Simulation summary

## Cu2SiS3 (space group No. 44)
PBEsol results
conventional cell volume (12 atoms): 205.4 Å³

## AlTi2N3 (space group No. 194)
r²SCAN results
conventional cell volume: 110.8 Å³
number of atoms in the cell: 12
volume per atom: 9.230 Å³

## Fe2CoZn (space group No. 123)
PBE results
conventional cell volume (4 atoms): 47.95 Å³

## Gd2Au2Al6Si3 (space group I4mm)
PBE+U results
conventional cell volume (Z = 2): 488.8 Å³
volume per atom: 18.80 Å³

## SrPbZr2O6 (space group I4mm)
MACE-MPA-0 (machine-learned potential) results
conventional cell volume: 301.6 Å³
number of formula units Z: 2

## KHfO3 (space group C2/m)
HSEsol+SOC results
conventional cell volume (20 atoms): 277.2 Å³
volume per atom: 13.86 Å³

## SrSnBi2 (space group I4/mmm)
r²SCAN results
conventional cell volume: 504.7 Å³
number of atoms in the cell: 16

## YAlF6 (space group Imma)
r²SCAN results
conventional cell volume: 612.2 Å³
number of formula units Z: 4

## EuGe2-type BaSi2
PET-OMat-S (machine-learned potential) results
conventional cell volume (3 atoms): 77.21 Å³

## B2 PdBe (space group No. 221)
PET-OMAD-S (machine-learned potential) results
conventional cell volume: 21.91 Å³
number of atoms in the cell: 2
volume per atom: 10.96 Å³

## Th(CO3)2 (space group C2/c)
r²SCAN results
conventional cell volume (36 atoms): 425.5 Å³
volume per atom: 11.82 Å³

## NbPtPd4 (space group P2/m)
HSE06 results
conventional cell volume: 91.23 Å³
number of atoms in the cell: 6
volume per atom: 15.20 Å³

## LiAu7 (space group No. 225)
r²SCAN results
conventional cell volume (32 atoms): 546.6 Å³

## Cu4SO3 (space group No. 121)
PBEsol results
conventional cell volume (Z = 2): 194.6 Å³

## Ta3C2S2 (space group No. 164)
r²SCAN results
conventional cell volume (7 atoms): 102.8 Å³
volume per atom: 14.68 Å³

## Hf2Cu2Si2AsP (space group P4mm)
AM05 results
conventional cell volume (8 atoms): 119.5 Å³

## GdAg2 (space group No. 139)
PBEsol results
conventional cell volume: 125.9 Å³
number of formula units Z: 2
volume per atom: 20.99 Å³

## Y3Tl (space group No. 221)
r²SCAN results
conventional cell volume (Z = 1): 114.6 Å³

## K2Fe(CO3)(PO4) (space group No. 11)
r2SCAN+U results
conventional cell volume (Z = 2): 357.4 Å³

## ScZrZn2 (space group No. 123)
HSE06 results
conventional cell volume (Z = 1): 74.53 Å³

## ZnB2O4 (space group No. 122)
r²SCAN results
conventional cell volume: 766.1 Å³
number of formula units Z: 12
volume per atom: 9.120 Å³

## SiGeO4 (space group Pnc2)
rigid-ion Morse (force field) results
conventional cell volume: 109.1 Å³
number of atoms in the cell: 12

## UIrAl (space group P-62m)
PET-OMat-S (machine-learned potential) results
conventional cell volume: 168.9 Å³
number of formula units Z: 3

## Y2C3 (space group I-43d)
r²SCAN results
conventional cell volume: 560.1 Å³
number of formula units Z: 8
volume per atom: 14.00 Å³